First-principles data

formula	symmetry	functional	result
O8PbSb2Sn	C2/m, No. 12	r²SCAN	volume of the conventional unit cell 337.0 Å³; number of atoms in the cell 24
Au2Zn3Ga3	R32	GGA-PBEsol	volume of the conventional unit cell (hexagonal axes, Z = 3) 376.8 Å³
AlBN2	Amm2, No. 38	vdW-DF	volume of the conventional unit cell 276.7 Å³; number of atoms in the cell 24
Hf2Nb2C2PN	I4/mmm	GGA-PBEsol	volume of the conventional unit cell (16 atoms) 203.3 Å³; volume per atom 12.70 Å³
Cr3Ir7	C2/m, No. 12	r²SCAN	volume of the conventional unit cell 276.0 Å³; number of formula units Z 2
CuI2PoSb	P3m1, No. 156	HSE06+D3	volume of the conventional unit cell 161.9 Å³; number of formula units Z 1; volume per atom 32.38 Å³
TaZn	P4/mmm	WC	volume of the conventional unit cell (2 atoms) 30.70 Å³; volume per atom 15.35 Å³
AgGaSc	Amm2, No. 38	MACE-MPA-0 (machine-learned potential)	volume of the conventional unit cell 112.9 Å³; number of atoms in the cell 6
ordered Hg0.5Zn0.5Br2	R-3m, No. 166	r2SCAN+rVV10	volume of the conventional unit cell (hexagonal axes, 18 atoms) 488.3 Å³
Bi2FeO6Ru	R-3m, No. 166	GGA-PBEsol	volume of the conventional unit cell (hexagonal axes, 30 atoms) 379.1 Å³; volume per atom 12.63 Å³
BaF2I2Sr	R-3m, No. 166	PET-MAD-S 1.6+D3(BJ) (machine-learned potential)	volume of the conventional unit cell (hexagonal axes) 559.0 Å³; number of formula units Z 3
AlCuLa	P4/nmm, No. 129	GGA-PBEsol	volume of the conventional unit cell (6 atoms) 122.0 Å³
Hf5Sc	P-62m, No. 189	HSE06	volume of the conventional unit cell 137.7 Å³; number of formula units Z 1; volume per atom 22.95 Å³
Fe4OF6	C2/c	r2SCAN+U	volume of the conventional unit cell 507.8 Å³; number of atoms in the cell 44; volume per atom 11.54 Å³
FeB-type SiTi	-	PET-MAD (a learned potential that was trained on r2SCAN), at its own relaxed structure and not DFT's	volume of the conventional unit cell 118.6 Å³; number of atoms in the cell 8
ordered Hf0.5Ti0.5O2	I41/a, No. 88	PET-OMat-S (machine-learned potential)	volume of the conventional unit cell (24 atoms) 259.3 Å³